Computed values

Nb₁₂RuAu₃ [Pmmm] / r2SCAN meta-GGA / free-carrier plasma energy without interband screening: 2.61 eV / minimum Drude plasma frequency over polarization directions: 2.51 eV / lowest plasmon energy ħω_pl: 15.39 eV / Q_LSP (−ε′/ε″) at 633 nm: 0.24 / solar energy absorption of an opaque layer: 32 % / visible light transmittance of a 10 nm film: 12 %
PdAg₂CuIn₂ [P3m1], fixed NiAg₂CuIn₂ cell / DFT (PBEsol) / calculated energy band gap: 0.00 eV
CaZn₂As₂ [P3̄m1], fixed CaCd₂As₂ cell / DFT (PBEsol) / average distance from each atom to its closest neighbor: 2.715 Å / average Zn-site bond length (7 nearest neighbors): 2.850 Å
WMoSe₂S₂ [P6̄m2], vacancy on the Se sublattice / r²SCAN+rVV10 with HSE06 band edges / E(0/-) - E_VBM: 1.24 eV / E_CBM - E(0/-): 0.02 eV